Task: estimate the TM result for Mo3 Rh1 V4 in P4/mmm.
Answer: reflectance at 589 nm 62.38 %, index of refraction at 589 nm 3.319, extinction coefficient at 589 nm 4.079, index of refraction at 193 nm 0.770 and extinction coefficient at 193 nm 2.690

Q: What does PBEsol give for Au2 Cu1 In1 in P4/mmm (remark: doubtful: two programs disagree under PBEsol)?
A: The reflectance at 589 nm is 66.84 %, the extinction coefficient at 589 nm is 3.561 and the index of refraction at 193 nm is 1.353.

Q: What does PBEsol give for O8 Sn1 Sr4 W1 in P4/mmm?
A: The reflectance at 589 nm is 10.02 %, the index of refraction at 589 nm is 1.911, the extinction coefficient at 589 nm is 0.146, the index of refraction at 193 nm is 2.179 and the extinction coefficient at 193 nm is 0.884.

Q: What does r2SCAN give for purple plague (AuAl2) in Fm-3m (+3% shear strain between [001] and [110])?
A: The reflectance at 589 nm is 51.58 %, the index of refraction at 589 nm is 0.751, the extinction coefficient at 589 nm is 1.771, the index of refraction at 193 nm is 0.921 and the extinction coefficient at 193 nm is 2.032.

Q: What does r2SCAN give for LiCO3 in R-3c?
A: The reflectance at 589 nm is 15.10 %, the index of refraction at 589 nm is 1.961, the extinction coefficient at 589 nm is 0.687, the index of refraction at 193 nm is 1.340 and the extinction coefficient at 193 nm is 0.147.

Q: What does BEEF-vdW give for hafnium trialuminide (HfAl₃) in Fmmm?
A: The reflectance at 589 nm is 55.74 %, the index of refraction at 589 nm is 5.118, the index of refraction at 193 nm is 0.832 and the extinction coefficient at 193 nm is 2.807.

Q: What does PBEsol give for Pb2 Se1 Te3 Zn2 in P4̄m2 (with the lattice vectors of Cd₂Zn₂SeTe₃)?
A: The reflectance at 589 nm is 37.67 %, the index of refraction at 589 nm is 3.751, the extinction coefficient at 589 nm is 1.224, the index of refraction at 193 nm is 1.345 and the extinction coefficient at 193 nm is 2.231.

Task: estimate the PBEsol result for rhombohedral perovskite BiAlO₃.
Answer: reflectance at 589 nm 21.46 %, index of refraction at 589 nm 2.726, extinction coefficient at 589 nm 0.000, index of refraction at 193 nm 1.887 and extinction coefficient at 193 nm 1.754

Task: estimate the r2SCAN+D3(BJ) result for germanium selenide (GeSe) in Pmma (with the lattice vectors of GeS).
Answer: reflectance at 589 nm 22.86 %, index of refraction at 589 nm 2.801, extinction coefficient at 589 nm 0.277, index of refraction at 193 nm 1.894 and extinction coefficient at 193 nm 2.301
Experiment gives unstrained GeSe (Pnma) a refractive index of 4.25 (at 589 nm).

Task: estimate the PBEsol result for Hf2 S3 in C2/m.
Answer: reflectance at 589 nm 34.64 %, index of refraction at 589 nm 1.670, extinction coefficient at 589 nm 1.758, index of refraction at 193 nm 2.456 and extinction coefficient at 193 nm 1.842

Q: What does WC give for Ga1 Ge1 V4 in P4/mmm?
A: The reflectance at 589 nm is 55.56 %, the index of refraction at 589 nm is 4.231, the extinction coefficient at 589 nm is 3.273, the index of refraction at 193 nm is 1.595 and the extinction coefficient at 193 nm is 2.524.

Q: What does PBEsol give for Ag5 Mg4 Sc1 in P4/mmm?
A: The reflectance at 589 nm is 68.17 %, the index of refraction at 589 nm is 1.851, the extinction coefficient at 589 nm is 3.889, the index of refraction at 193 nm is 0.827 and the extinction coefficient at 193 nm is 1.505.

Q: What does r2SCAN give for Ca2 Sn1 Zn1 in Fm3̄m?
A: The reflectance at 589 nm is 57.26 %, the index of refraction at 589 nm is 2.225, the extinction coefficient at 589 nm is 3.228, the index of refraction at 193 nm is 0.717 and the extinction coefficient at 193 nm is 1.632.